Calculated properties

Q: What does r2SCAN give for TiTa₂Si₂N₆ (space group R3̄m)?
A: The volume of the conventional unit cell (hexagonal axes) is 345.5 Å³, the number of formula units Z is 3 and the volume per atom is 10.47 Å³.

Q: What does r2SCAN give for VFe₃ (space group I4/mmm) (remark: doubtful)?
A: The volume of the conventional unit cell is 97.45 Å³ and the number of atoms in the cell is 8.

Task: estimate the r2SCAN result for YbMn₂Sb₂ (space group P3̄m1) (remark: not the ground state).
Answer: volume of the conventional unit cell 131.0 Å³ and number of atoms in the cell 5

Q: What does MS0 give for La₄SbP₂S (space group P2/m)?
A: The volume of the conventional unit cell is 231.0 Å³ and the number of atoms in the cell is 8.

Task: estimate the HSE06 result for Li₃Ag₂AuF₆ (space group C2/m).
Answer: volume of the conventional unit cell 297.5 Å³ and number of formula units Z 2

Task: estimate the r2SCAN result for Pm₂SeO₆ (space group P2₁/c).
Answer: volume of the conventional unit cell 233.8 Å³ and number of formula units Z 2

Task: estimate the MACE-MPA-0 (machine-learned potential) result for CoPtCu (space group P3m1) (remark: not the ground state).
Answer: volume of the conventional unit cell 39.73 Å³ and number of formula units Z 1

Task: estimate the r2SCAN result for Y3Zr4N8 (space group C2/m).
Answer: volume of the conventional unit cell (Z = 2) 413.1 Å³ and volume per atom 13.77 Å³

Q: What does r2SCAN give for Pd₄Pt₂Ge₃ (space group Amm2)?
A: The volume of the conventional unit cell (18 atoms) is 274.4 Å³.

Q: What does PBEsol give for K₂CuAuO₄ (space group Amm2)?
A: The volume of the conventional unit cell (Z = 2) is 294.3 Å³.

Q: What does PET-OMat-S (machine-learned potential) give for Cd₃SnTe₄ (space group I4̄2m)?
A: The volume of the conventional unit cell is 624.2 Å³ and the number of formula units Z is 2.

Task: estimate the PBE+D3(BJ) result for Li2Ga2SSe3 (space group P3m1).
Answer: volume of the conventional unit cell 159.3 Å³, number of formula units Z 1 and volume per atom 19.91 Å³

Q: What does MACE-MPA-0 (machine-learned potential) give for Pb₂SeTe (space group R3̄m)?
A: The volume of the conventional unit cell (hexagonal axes) is 393.2 Å³ and the number of formula units Z is 3.

Q: What does r²SCAN+rVV10 give for In₃AsSe₆ (space group P1̄)?
A: The volume of the conventional unit cell is 549.2 Å³ and the number of atoms in the cell is 20.

Q: What does PBEsol give for Si₃Ge₅ (space group P4̄3m)?
A: The volume of the conventional unit cell is 173.0 Å³ and the number of formula units Z is 1.

Task: estimate the PBE result for LuCo₄B (space group P6/mmm).
Answer: volume of the conventional unit cell (12 atoms) 144.8 Å³ and volume per atom 12.07 Å³

Q: What does AM05 give for tetragonal PbTiO3 (space group P4mm) (remark: doubtful: it relaxed to a cell whose proportions differ from the given one's by over 8%)?
A: The volume of the conventional unit cell (5 atoms) is 66.39 Å³ and the volume per atom is 13.28 Å³.

Q: What does HSE06+D3(BJ) give for Sn₂Te₃S (space group Fmm2)?
A: The volume of the conventional unit cell (48 atoms) is 1536 Å³.

Task: estimate the r2SCAN result for AlF3 (space group P4132).
Answer: volume of the conventional unit cell 196.3 Å³ and number of formula units Z 4

Task: estimate the r2SCAN result for CsAg2I3 (space group Immm).
Answer: volume of the conventional unit cell (12 atoms) 468.1 Å³

Q: What does PBE give for NiIn₄ (space group Ccce)?
A: The volume of the conventional unit cell (20 atoms) is 471.0 Å³.

Q: What does PBEsol give for BaIn6Pb2 (space group P4/mmm)?
A: The volume of the conventional unit cell (9 atoms) is 265.2 Å³.

Task: estimate the r2SCAN result for K3OsO4(OH)2 (space group P21/m).
Answer: volume of the conventional unit cell (Z = 2) 347.5 Å³

Q: What does r2SCAN give for RaHfN₂ (space group Pna2₁)?
A: The volume of the conventional unit cell is 330.9 Å³ and the number of atoms in the cell is 16.